Calculated properties

crystal; space group; functional; result
CaLa2Pt; R3m; DFT-r2SCAN; "unscreened Drude plasma energy 1.69 eV; unscreened plasma energy (minimum over polarisation directions) 1.38 eV; energy of the lowest plasmon mode 10.65 eV; −Re(ε)/Im(ε) at a wavelength of 633 nm 0.55; solar absorptance of an opaque sample 41 %; daylight transmittance of a 10 nm film 42 %"
ZrCo3Al2; P4/mmm; DFT-r2SCAN; "unscreened Drude plasma energy 3.54 eV; energy of the lowest plasmon mode 18.66 eV; solar absorptance of an opaque sample 47 %; daylight transmittance of a 10 nm film 24 %; ⟨ε_2^inter⟩ (800–2500 nm) 28"
SrPdPtIn; R3m; DFT-r2SCAN; "unscreened Drude plasma energy 5.28 eV; unscreened plasma energy (minimum over polarisation directions) 3.08 eV; energy of the lowest plasmon mode 9.98 eV; −Re(ε)/Im(ε) at a wavelength of 633 nm 0.76; solar absorptance of an opaque sample 37 %"
Mg2InGa; Fm-3m; DFT-r2SCAN; "unscreened Drude plasma energy 8.05 eV; energy of the lowest plasmon mode 12.07 eV; −Re(ε)/Im(ε) at a wavelength of 633 nm 6.9; solar absorptance of an opaque sample 13 %; daylight transmittance of a 10 nm film 32 %; ⟨ε_2^inter⟩ (800–2500 nm) 28"
CaCu2Zn4; I4/mmm; DFT-r2SCAN; "unscreened Drude plasma energy 5.61 eV; unscreened plasma energy (minimum over polarisation directions) 5.56 eV; energy of the lowest plasmon mode 12.50 eV; −Re(ε)/Im(ε) at a wavelength of 633 nm 0.30; solar absorptance of an opaque sample 32 %; daylight transmittance of a 10 nm film 28 %"
Ti5C4N; Immm; DFT-r2SCAN; "unscreened Drude plasma energy 4.48 eV; unscreened plasma energy (minimum over polarisation directions) 3.95 eV; energy of the lowest plasmon mode 12.10 eV; solar absorptance of an opaque sample 52 %; daylight transmittance of a 10 nm film 28 %; width of the energy range where the principal components of Re ε differ in sign 0.00 eV"
Sr2Ni5Ge4; C2/m; DFT-r2SCAN; "unscreened Drude plasma energy 3.19 eV; unscreened plasma energy (minimum over polarisation directions) 1.98 eV; energy of the lowest plasmon mode 14.48 eV; −Re(ε)/Im(ε) at a wavelength of 633 nm 0.23; solar absorptance of an opaque sample 45 %; daylight transmittance of a 10 nm film 37 %"
RuRh2Ga4; I4/mmm; DFT-r2SCAN; "unscreened Drude plasma energy 4.37 eV; unscreened plasma energy (minimum over polarisation directions) 3.93 eV; energy of the lowest plasmon mode 18.43 eV; solar absorptance of an opaque sample 42 %; daylight transmittance of a 10 nm film 23 %; width of the energy range where the principal components of Re ε differ in sign 0.00 eV"
BaNiCuSi; P-3m1; DFT-r2SCAN; "unscreened Drude plasma energy 4.43 eV; unscreened plasma energy (minimum over polarisation directions) 1.57 eV; energy of the lowest plasmon mode 11.15 eV; −Re(ε)/Im(ε) at a wavelength of 633 nm 0.38; solar absorptance of an opaque sample 45 %; daylight transmittance of a 10 nm film 42 %"
LuTe3; Cmcm; r²SCAN+rVV10; "unscreened Drude plasma energy 6.09 eV; unscreened plasma energy (minimum over polarisation directions) 0.64 eV; energy of the lowest plasmon mode 16.97 eV; −Re(ε)/Im(ε) at a wavelength of 633 nm 1.4; solar absorptance of an opaque sample 42 %"
Ba2PdBi2; C2/m; r²SCAN+rVV10; "unscreened Drude plasma energy 1.95 eV; unscreened plasma energy (minimum over polarisation directions) 1.55 eV; energy of the lowest plasmon mode 10.68 eV; solar absorptance of an opaque sample 60 %; daylight transmittance of a 10 nm film 33 %; width of the energy range where the principal components of Re ε differ in sign 0.00 eV"
ZrNb2N; P4/nmm; DFT-r2SCAN; "unscreened Drude plasma energy 4.59 eV; unscreened plasma energy (minimum over polarisation directions) 3.45 eV; energy of the lowest plasmon mode 11.86 eV; −Re(ε)/Im(ε) at a wavelength of 633 nm 0.45; solar absorptance of an opaque sample 35 %; daylight transmittance of a 10 nm film 25 %"
Au2GeP2; C2/m; DFT-r2SCAN; "unscreened Drude plasma energy 3.04 eV; unscreened plasma energy (minimum over polarisation directions) 2.58 eV; energy of the lowest plasmon mode 13.58 eV; solar absorptance of an opaque sample 54 %; daylight transmittance of a 10 nm film 30 %; width of the energy range where the principal components of Re ε differ in sign 0.00 eV"
TiMnRuRh; F-43m; DFT-r2SCAN; "unscreened Drude plasma energy 3.81 eV; energy of the lowest plasmon mode 9.98 eV; solar absorptance of an opaque sample 41 %; daylight transmittance of a 10 nm film 14 %; ⟨ε_2^inter⟩ (800–2500 nm) 35"
La3PtAl3Ge2; P-62m; DFT-r2SCAN; "unscreened Drude plasma energy 2.71 eV; unscreened plasma energy (minimum over polarisation directions) 2.61 eV; energy of the lowest plasmon mode 13.89 eV; solar absorptance of an opaque sample 48 %; daylight transmittance of a 10 nm film 19 %; width of the energy range where the principal components of Re ε differ in sign 0.00 eV"
HfTaAl6; P4/mmm; DFT-r2SCAN; "unscreened Drude plasma energy 3.14 eV; unscreened plasma energy (minimum over polarisation directions) 2.70 eV; energy of the lowest plasmon mode 17.38 eV; solar absorptance of an opaque sample 47 %; daylight transmittance of a 10 nm film 16 %; width of the energy range where the principal components of Re ε differ in sign 0.00 eV"